Computed values

According to r2SCAN, the (100) face of Fe4MnTi (space group F-43m, #216) has an E_vac − EF of 4.1 eV.

At the r2SCAN level, a (110) slab of BiPdCa (slab thickness of about 7 Å) shows an E_vac − EF of 3.6 eV.

At the r2SCAN level, the (221) surface of A15 V3Ir (space group Pm-3n) shows an E_vac − EF of 4.1 eV.

At the HLE17 level, the (100) surface of SrCo2GeP (space group I4mm) (7.5 Å film) shows an E_vac − EF of 4.4 eV.